First-principles data

| Compound | Space group | Theory | RI at 589 nm (along a) | nb(589 nm) | Refractive index along the c axis at 589 nm |
|---|---|---|---|---|---|
| NH4ScF4 | Pnma | r2SCAN+rVV10 shifted to the HSE06 gap | 1.45 | 1.44 | 1.42 |